DFT results

Formula, Symmetry, Theory, Result, experiment
Rb3PtO2, Pnnm, r²SCAN+rVV10, electron density-of-states effective mass 13 m_e; Nc at room temperature 1.2e+21 cm⁻³; energy separation to the next conduction band of the same spin 0.00 eV; hole effective mass 9.9 m_e; mh* (DOS) 11 m_e; effective valence band density of states (300 K) 8.7e+20 cm⁻³, -
potassium sodium dysprosium fluoride K2NaDyF6, No. 87, r²SCAN, electron density-of-states effective mass 0.56 m_e; Nc at room temperature 1e+19 cm⁻³; energy offset of the second conduction band from the first 1.82 eV, -
potassium thallium indium bromide KTl2InBr6, No. 148, r²SCAN+rVV10, electron density-of-states effective mass 2.7 m_e; Nc at room temperature 1.1e+20 cm⁻³; energy offset of the second conduction band from the first 1.53 eV; hole effective mass 2.2 m_e; mh* (DOS) 2.8 m_e; effective valence band density of states (300 K) 1.2e+20 cm⁻³, -
cesium silver bismuth oxide CsAgBi2O4, No. 12, r²SCAN+rVV10, electron density-of-states effective mass 1.2 m_e; Nc at room temperature 3.3e+19 cm⁻³; energy offset of the second conduction band from the first 0.35 eV; hole effective mass 1.8 m_e; mh* (DOS) 2.7 m_e; effective valence band density of states (300 K) 1.1e+20 cm⁻³, -
AgNi(SO4)F, No. 2, r²SCAN+U, electron density-of-states effective mass 7.9 m_e; Nc at room temperature 5.5e+20 cm⁻³; energy separation to the next conduction band of the same spin 0.04 eV; hole effective mass 26 m_e; mh* (DOS) 23 m_e; effective valence band density of states (300 K) 2.8e+21 cm⁻³, -
NaCl-type CuCl, -, r²SCAN, electron density-of-states effective mass 0.28 m_e; Nc at room temperature 3.7e+18 cm⁻³; hole effective mass 1.1 m_e; mh* (DOS) 8.8 m_e; effective valence band density of states (300 K) 6.5e+20 cm⁻³; VB1–VB2 splitting 0.00 eV, CuCl (F-43m): hole mass = 2 m_e
LaAgSeS, No. 166, r²SCAN+rVV10, electron density-of-states effective mass 0.54 m_e; Nc at room temperature 9.9e+18 cm⁻³; energy offset of the second conduction band from the first 0.44 eV; hole effective mass 1.6 m_e; mh* (DOS) 4.2 m_e; effective valence band density of states (300 K) 2.1e+20 cm⁻³, -
Cd2P2O7, No. 2, r²SCAN, electron density-of-states effective mass 0.44 m_e; Nc at room temperature 7.2e+18 cm⁻³; energy offset of the second conduction band from the first 2.17 eV; hole effective mass 3.1 m_e; mh* (DOS) 4.0 m_e; effective valence band density of states (300 K) 2e+20 cm⁻³, -
Cs2PoCl6, No. 225, r²SCAN+rVV10, electron density-of-states effective mass 1.7 m_e; Nc at room temperature 5.6e+19 cm⁻³; energy offset of the second conduction band from the first 0.69 eV; hole effective mass 2.5 m_e; mh* (DOS) 9.0 m_e; effective valence band density of states (300 K) 6.8e+20 cm⁻³, -
tantalum vanadium ruthenium antimonide TaVRu2Sb2, No. 6, r²SCAN, electron density-of-states effective mass 0.58 m_e; Nc at room temperature 1.1e+19 cm⁻³; energy offset of the second conduction band from the first 0.07 eV; hole effective mass 0.77 m_e; mh* (DOS) 1.3 m_e; effective valence band density of states (300 K) 3.9e+19 cm⁻³, -
CaLa2Cr2Ti2O12, C2, r²SCAN+U, electron density-of-states effective mass 1.9 m_e; Nc at room temperature 6.7e+19 cm⁻³; energy separation to the next conduction band of the same spin 0.86 eV; hole effective mass 4.6 m_e; mh* (DOS) 6.0 m_e; effective valence band density of states (300 K) 3.6e+20 cm⁻³, -
gallium zirconium chloride Ga3ZrCl7, No. 8, r²SCAN+rVV10, electron density-of-states effective mass 8.7 m_e; Nc at room temperature 6.5e+20 cm⁻³; energy offset of the second conduction band from the first 0.01 eV; hole effective mass 1.3 m_e; mh* (DOS) 2.7 m_e; effective valence band density of states (300 K) 1.1e+20 cm⁻³, -
lithium bismuth tin chloride LiBiSnCl6, No. 163, r²SCAN+rVV10, electron density-of-states effective mass 3.7 m_e; Nc at room temperature 1.8e+20 cm⁻³; energy offset of the second conduction band from the first 0.00 eV; hole effective mass 0.82 m_e; mh* (DOS) 0.78 m_e; effective valence band density of states (300 K) 1.7e+19 cm⁻³, -
lanthanum bismuth sulfide La3BiS6, No. 36, r²SCAN+rVV10, electron density-of-states effective mass 1.8 m_e; Nc at room temperature 6.1e+19 cm⁻³; energy offset of the second conduction band from the first 0.43 eV; hole effective mass 3.3 m_e; mh* (DOS) 5.4 m_e; effective valence band density of states (300 K) 3.1e+20 cm⁻³, -
C17H17BrO3, No. 2, r²SCAN+rVV10, electron density-of-states effective mass 6.2 m_e; Nc at room temperature 3.8e+20 cm⁻³; energy offset of the second conduction band from the first 0.08 eV; hole effective mass 8.1 m_e; mh* (DOS) 6.0 m_e; effective valence band density of states (300 K) 3.7e+20 cm⁻³, -
K3Bi3TiS8, R-3m, r²SCAN+rVV10, electron density-of-states effective mass 8.0 m_e; Nc at room temperature 5.7e+20 cm⁻³; energy offset of the second conduction band from the first 0.01 eV; hole effective mass 0.80 m_e; mh* (DOS) 8.2 m_e; effective valence band density of states (300 K) 5.9e+20 cm⁻³, -
C11H8N2, No. 2, r²SCAN+rVV10, electron density-of-states effective mass 4.2 m_e; Nc at room temperature 2.1e+20 cm⁻³; energy offset of the second conduction band from the first 0.26 eV; hole effective mass 8.9 m_e; mh* (DOS) 7.0 m_e; effective valence band density of states (300 K) 4.6e+20 cm⁻³, -
Cs2KVOF5, No. 107, r²SCAN+U, electron density-of-states effective mass 7.0 m_e; Nc at room temperature 4.6e+20 cm⁻³; energy separation to the next conduction band of the same spin 0.00 eV; energy separation to the opposite-spin conduction band minimum 0.78 eV; hole effective mass 47 m_e; mh* (DOS) 19 m_e, -
C17H13NO5, No. 2, r²SCAN+rVV10, electron density-of-states effective mass 10 m_e; Nc at room temperature 8.3e+20 cm⁻³; energy offset of the second conduction band from the first 0.20 eV; hole effective mass 17 m_e; mh* (DOS) 10 m_e; effective valence band density of states (300 K) 8e+20 cm⁻³, -
SrFeOSe, No. 62, r²SCAN, electron density-of-states effective mass 3.9 m_e; Nc at room temperature 1.9e+20 cm⁻³; energy separation to the next conduction band of the same spin 0.00 eV; hole effective mass 12 m_e; mh* (DOS) 16 m_e; effective valence band density of states (300 K) 1.6e+21 cm⁻³, -
KZnPO4, No. 33, r²SCAN, electron density-of-states effective mass 0.50 m_e; Nc at room temperature 8.9e+18 cm⁻³; energy offset of the second conduction band from the first 1.63 eV; hole effective mass 12 m_e; mh* (DOS) 15 m_e; effective valence band density of states (300 K) 1.5e+21 cm⁻³, -
SrBiBS4, No. 11, r²SCAN, electron density-of-states effective mass 2.2 m_e; Nc at room temperature 8.1e+19 cm⁻³; energy offset of the second conduction band from the first 0.12 eV; hole effective mass 1.1 m_e; mh* (DOS) 1.5 m_e; effective valence band density of states (300 K) 4.6e+19 cm⁻³, -
Fr3(B12H12)Cl, No. 166, r²SCAN, electron density-of-states effective mass 0.41 m_e; Nc at room temperature 6.6e+18 cm⁻³; energy offset of the second conduction band from the first 0.71 eV; hole effective mass 2.7 m_e; mh* (DOS) 16 m_e; effective valence band density of states (300 K) 1.6e+21 cm⁻³, -
cesium barium neptunium selenide Cs2BaNpSe4, No. 10, r²SCAN+rVV10, electron density-of-states effective mass 6.2 m_e; Nc at room temperature 3.8e+20 cm⁻³; energy separation to the next conduction band of the same spin 0.00 eV; energy separation to the opposite-spin conduction band minimum 1.06 eV; hole effective mass 1.4 m_e; mh* (DOS) 0.95 m_e, -